Simulation summary

## Cu2ZnSiSe2S2 (space group C2), bands: hse06, direction: fastest, kelvin: 300, field: 100, length: 50, height: 0.15
ensemble Monte Carlo (on r2SCAN's valleys corrected by HSE06, with an input set by hand) results
remark: with an input chosen by hand
maximum drift velocity of electrons: 0.93 10⁷ cm/s
field at which electrons reach 90% of their maximum velocity: 18 kV/cm
fall of the electrons' velocity between the field of its maximum and twice that field: 14 %
drift velocity of electrons at 100 kV/cm: 0.72 10⁷ cm/s
mean energy of electrons at 100 kV/cm: 0.214 eV
mean velocity of electrons over their first 50 nm at 100 kV/cm: 1.07 10⁷ cm/s